We ran r2SCAN on monoclinic K3SmEr2O6 [C2/m] and found that its unit-cell volume is 385.4 Å³, its number of formula units Z is 2 and its volume per atom is 16.06 Å³.
When monoclinic LiSc5Zr3N9 [Cm] is calculated with r2SCAN, the unit cell volume (36 atoms) is 414.4 Å³.
When InScAl2N4 [R-3m] is calculated with PET-OMAD-S (machine-learned potential), the unit cell volume (hexagonal axes) is 241.3 Å³, the number of atoms in the cell is 24 and the volume per atom is 10.05 Å³.
We ran r2SCAN+rVV10 on monoclinic GaCl3 [C2/m] and found that its unit cell volume (16 atoms) is 454.7 Å³.
We ran r2SCAN+D3(BJ) on tetragonal NbIrGe [P-42m] and found that its cell volume V (Z = 4) is 216.9 Å³ and its volume per atom is 18.07 Å³.
We ran rMS-RPBEl on ZnAgCu [P3m1] and found that its cell volume is 43.25 Å³, its number of formula units Z is 1 and its volume per atom is 14.42 Å³.
When monoclinic SrMg2Sb2 [C2/m] is calculated with PBEsol, the unit-cell volume (Z = 2) is 297.1 Å³ and the volume per atom is 29.71 Å³.
When monoclinic LiZn3TaN4 [C2/m] is calculated with r2SCAN, the unit cell volume (36 atoms) is 417.6 Å³.